DFT results

1. C12H18Cl2N2O2 in P-1, triclinic: r2SCAN+rVV10 ΔHf -0.28 eV/atom
2. MgCdTeSe in Cm, monoclinic, 4/4 superlattice: DFT-r2SCAN ΔHf -0.83 eV/atom
3. KTaP2O6(P2O7) in P212121, orthorhombic: DFT-r2SCAN ΔHf -2.50 eV/atom
4. InAlS3 in Cmc21: r2SCAN+rVV10 ΔHf -0.94 eV/atom